r2SCAN+rVV10 gives GeSb<sub>2</sub>S<sub>4</sub> (space group No. 166) (-3% (0001) biaxial strain, out-of-plane dimension fixed) a mean distance to the closest neighbouring atom of 2.635 angstrom, a shortest bond length from Ge to its first coordination sphere of 2.655 angstrom and a longest Ge–neighbour distance in the first coordination sphere of 2.655 angstrom.
hybrid DFT (HSE06) gives Be<sub>2</sub>BO<sub>3</sub>H (space group No. 167) (+3% (0001) biaxial strain, out-of-plane dimension fixed) a mean distance to the closest neighbouring atom of 1.429 angstrom, a shortest bond length from Be to its first coordination sphere of 1.484 angstrom and a longest Be–neighbour distance in the first coordination sphere of 1.663 angstrom.